Cl4O2Rb2Ru in I4/mmm was studied in DFT-r2SCAN, where its unit cell volume (18 atoms) equals 467.0 Å³.
CdPbSeTe in P3m1 was studied in DFT-PBEsol, where its unit cell volume (Z = 1) equals 141.3 Å³.
Within MACE-MPA-0 (machine-learned potential), ZrGeO4 in Cmmm is found to have a unit cell volume of 138.4 Å³ and a number of atoms in the cell of 12.
Within r²SCAN+rVV10, RbNaPb2As2 in P3m1 is found to have a unit cell volume (6 atoms) of 187.1 Å³.
Within r²SCAN+rVV10, Bi4Ca3Mn4Te in R-3m is found to have a unit cell volume (hexagonal axes, 36 atoms) of 1023 Å³.
Within PET-OMAD-S (machine-learned potential), In2HfZrSi2 in P-3m1 is found to have a unit cell volume of 113.0 Å³ and a number of formula units Z of 1.
Ba2O3Sr in Immm was studied in DFT-r2SCAN, where its unit cell volume (Z = 2) equals 238.9 Å³.
Within DFT (LDA), CGe2O2 in I-4m2 is found to have a unit cell volume (Z = 2) of 113.7 Å³.
B2 AlSc was studied in rev-vdW-DF2, where its unit cell volume equals 37.96 Å³ and its number of formula units Z equals 1.
Fe3Si in Fm-3m was studied in MACE-MPA-0 (machine-learned potential), where its unit cell volume equals 179.2 Å³ and its number of atoms in the cell equals 16.
Within DFT-r2SCAN, Ba3Pd4Sn2 in C2/m is found to have a unit cell volume of 520.2 Å³ and a number of atoms in the cell of 18.
Within r²SCAN+rVV10, Al6Au5HgLiMg11O24 in P-1 is found to have a unit cell volume (48 atoms) of 488.6 Å³ and a volume per atom of 10.18 Å³.
Within DFT-r2SCAN, Ca3MgSn2 in I-42d is found to have a unit cell volume of 795.6 Å³ and a number of formula units Z of 4.
Within DFT (LDA), Co3S4V in P-43m is found to have a unit cell volume of 124.7 Å³ and a number of formula units Z of 1.
Within DFT-r2SCAN, Au3CsS2 in P-3m1 is found to have a unit cell volume of 180.3 Å³ and a number of atoms in the cell of 6.
Within optB86b-vdW, O8Re2Zn in P-3m1 is found to have a unit cell volume (11 atoms) of 175.8 Å³.
Hg7Sn in Fm-3m was studied in MACE-MPA-0 (machine-learned potential), where its unit cell volume equals 874.7 Å³ and its number of atoms in the cell equals 32.
Within DFT-PBEsol, α-B6O is found to have a unit cell volume (hexagonal axes, 42 atoms) of 306.3 Å³.
Within rSCAN, LiNbPtZn in F-43m is found to have a unit cell volume (16 atoms) of 232.5 Å³.
Within DFT-r2SCAN, ordered Sc0.5Ga0.25Al0.25N in P3m1 is found to have a unit cell volume (8 atoms) of 101.3 Å³.
Within DFT-PBEsol, Rh2S7Sr3 in I4/mmm is found to have a unit cell volume (24 atoms) of 495.1 Å³ and a volume per atom of 20.63 Å³.
Within MACE-MPA-0 (machine-learned potential), La4NiPt3Si4 in C2 is found to have a unit cell volume of 530.2 Å³ and a number of atoms in the cell of 24.
Al3GaO8Zn2 in R-3m was studied in DFT-r2SCAN, where its unit cell volume (hexagonal axes) equals 405.9 Å³, its number of formula units Z equals 3 and its volume per atom equals 9.665 Å³.
Al2Mo5Ru in P-4m2 was studied in SOGGA11, where its unit cell volume equals 119.5 Å³ and its number of formula units Z equals 1.